{"compound": "K₂RuO₄ (potassium ruthenate)", "space_group": "Pnma", "method": "DFT (r2SCAN)", "average electron effective mass [m_e]": 42.00}
{"compound": "Rb₃SmCl₆", "space_group": "P2₁/c", "method": "r2SCAN+rVV10", "average electron effective mass [m_e]": 10.00}
{"compound": "Cd₃Zn₂Te₅", "space_group": "I-4m2", "method": "TASK", "average electron effective mass [m_e]": 0.14}
{"compound": "La3PdO6", "space_group": "R-3", "method": "DFT (r2SCAN)", "average electron effective mass [m_e]": 21.00}
{"compound": "Rb2Eu(CO3)2", "space_group": "R-3m", "method": "DFT (r2SCAN)", "average electron effective mass [m_e]": 0.71}
{"compound": "Zn₂TiO₄ (zinc orthotitanate)", "space_group": "C2", "method": "DFT (r2SCAN)", "average electron effective mass [m_e]": 1.90}
{"compound": "CsV₂MoO₈", "space_group": "P-1", "method": "r2SCAN+U", "average electron effective mass [m_e]": 1.90}
{"compound": "Ni₃O(OH)₄", "space_group": "P-3m1", "method": "r2SCAN+U+rVV10", "average electron effective mass [m_e]": 0.40}